First-principles data

compound  space group  theory  spin moment of Cr [μB]
Cr2GaC  P63/mmc  vdW-DF2  0.91